Compound & Symmetry & Theory & Largest atomic moment [μB] & Magnetisation [T] & Lead of parallel spins over the best other order [meV per magnetic atom] \\
\hline
RbCuF3 & I4/mcm & r²SCAN+rVV10 & 0.72 & 0.00 & -56 \\
U3O8 & Cmcm & r²SCAN+U & 0.90 & 0.00 & -7 \\